DFT (r2SCAN) gives Fr2KAmF6 (Fm-3m) an other spins edge below the valence band top of 4.15 eV and an other spins edge above the conduction band bottom of 1.76 eV.